Compound  Space group  Functional  E_f [eV per atom]
Au2In3Ag  P-4m2  DFT (PBEsol)  -0.16
rhombohedral Cs2Gd7SiCl18  R-3  r²SCAN+rVV10  -2.48